Compound & Space group & System & Theory & Remark & Result \\
\hline
Ta8W7Au6 & I4/mmm & (001) surface & the study of adsorption in HSE06+D4 (starting from r2SCAN's structures) & on one of two sides that nearly tie & H* adsorption energy ΔE_ads (hybrid DFT, HSE06+D4) -0.27 eV \\
rhombohedral CuPO3 & #148 & (11-20) surface & the study of adsorption in HSE06+D4 (starting from r2SCAN's structures) & - & H* adsorption energy ΔE_ads (hybrid DFT, HSE06+D4) 0.59 eV \\
LiCuZn4 & Amm2 & (001) surface & the study of adsorption in HSE06+D4 (starting from r2SCAN's structures) & - & H* adsorption energy ΔE_ads (hybrid DFT, HSE06+D4) -0.28 eV; CO adsorption energy (HSE06+D4) -0.72 eV; ΔΔE_ads(H − CO) with the D4-corrected HSE06 hybrid functional 0.44 eV \\